First-principles data

We ran r2SCAN meta-GGA on LiSr3TcO6 (R-3c, rhombohedral) and found that its energy above hull is 0.0 meV/atom, its cohesive energy is 5.33 eV/atom and its density is 5.14 g/cm³. When CdPaF6 (Fm-3m, cubic) is calculated with r2SCAN meta-GGA, the energy above hull is 75 meV/atom, the cohesive energy is 5.05 eV/atom, the density is 4.39 g/cm³ and the formation energy with spin-orbit coupling is -3.462 eV/atom. When Cs3NbF6 (P-1) is calculated with r2SCAN meta-GGA, the energy above hull is 40 meV/atom, the cohesive energy is 4.41 eV/atom and the density is 4.49 g/cm³. We ran r2SCAN+U on Ca9Y3Co4O24 (P1, triclinic) and found that its energy above hull is 136 meV/atom and its density is 4.16 g/cm³. We ran r2SCAN+rVV10 on B4P2Br4 (P2_1/c, monoclinic) and found that its energy above hull is 256 meV/atom, its cohesive energy is 4.08 eV/atom and its density is 2.90 g/cm³. When Na3Tb2YTe6 (C2/m, monoclinic) is calculated with r2SCAN+rVV10 (remark: 4f levels left out), the energy above hull is 0.0 meV/atom, the density is 5.51 g/cm³ and the formation energy with spin-orbit coupling is -1.562 eV/atom. When CsMgVBr6 (C2, monoclinic) is calculated with r2SCAN+U+rVV10, the energy above hull is 54 meV/atom and the density is 3.60 g/cm³. When Ca2Cu(PO4)2 (P-1, triclinic) is calculated with r2SCAN meta-GGA, the energy above hull is 0.0 meV/atom, the cohesive energy is 5.55 eV/atom and the density is 3.29 g/cm³.